Calculated properties

tetragonal ordered Mg0.25Cd0.25Zn0.5Te (I-42m, no. 121); r2SCAN; band edge's slope at 300 K (valence edge at a fixed lattice) 0.22 meV/K; band edge's zero point shift (valence edge at a fixed lattice) 29 meV; band edge's shift at 300 K (valence edge at a fixed lattice) 79 meV
hexagonal Co3Ge (P6_3/mmc, no. 194); HSE06; calculated band gap 0.00 eV
C10H8N2Se (P-1); r2SCAN+rVV10; elastic constant (C11) 19.9 GPa; elastic constant (C12) 8.4 GPa; elastic constant (C13) 6.7 GPa; elastic constant (C22) 16.0 GPa; elastic constant (C23) 9.2 GPa; elastic constant (C33) 33.3 GPa
monoclinic Na2LiAs2 (C2/m, no. 12); r2SCAN; interband ε2 (3 eV) 4.7; interband ε2 (5 eV) 6.6
tetragonal Li4SrN2 (I4_1/amd, no. 141), positive charge carriers (holes); r2SCAN + SOC (remark: The undoped crystal's own electrons and holes change the coefficient by 10 μV/K or more up to 10¹⁸ per cm³ at 900 K, and the second set's often at heavier doping and lower temperature too. Those values hang on the gap, and on giving electrons and holes the same relaxation time. r2SCAN usually makes a gap too narrow. HSE06 gives these bands a gap of 1.83 eV); highest power factor over relaxation time (300 K) 8.1 ×10¹⁰ W/(m K² s); highest power factor over relaxation time (600 K) 14 ×10¹⁰ W/(m K² s); highest power factor over relaxation time (900 K) 16 ×10¹⁰ W/(m K² s)
Ga2Te2S (Cc); r2SCAN+rVV10; volume 27.3 Å³/atom
Yb2Ga (Pnma); r2SCAN; bulk modulus 37 GPa
tetragonal Sr3Sc2O5Te (P4/mmm, no. 123); r2SCAN shifted to the HSE06 gap; refractive index at long wavelengths 2.14; electronic permittivity 4.59; refractive index at 589 nm 2.22; birefringence at long wavelengths 0.022; birefringence at 589 nm 0.025; Abbe number 19
monoclinic Na2MnPa2Se6 (C2/m, no. 12); r2SCAN+rVV10; calculated band gap 0.60 eV
BaGe2Te4 (I4/m); r2SCAN+rVV10; absorption of a small sphere in water (400 to 700 nm) 11 μm²/μm³; absorption of a small sphere in water (700 to 1350 nm) 6.2 μm²/μm³
GeS (100) [Pnma]/InGaO3 (0001) [P6_3/mmc] stack; r2SCAN+rVV10; work of separation 0.28 J/m²; shortest distance across 2.42 Å; interface dipole 0.50 eV
rhombohedral MgAl2SnO6 (R3, no. 146); HSE06; calculated smallest direct gap 5.226 eV